crystal & symmetry & system & theory & remark & result \\
\hline
ferroelectric NbLiO$_3$ & No. 161 & substitutional Co on the Nb site & r2SCAN with HSE06 band edges & further charges may be stable & full width at half maximum of the emission band at 300 K for electron capture at charge -1 0.62 eV \\
CaLaZn4 & Imm2 & - & r2SCAN & - & interband contribution to ε$_2$ at 0.5 eV 77; interband contribution to ε$_2$ at 0.75 eV 58; interband contribution to ε$_2$ at 1 eV 37; interband contribution to ε$_2$ at 1.25 eV 32; interband contribution to ε$_2$ at 1.5 eV 33; interband contribution to ε$_2$ at 2 eV 16 \\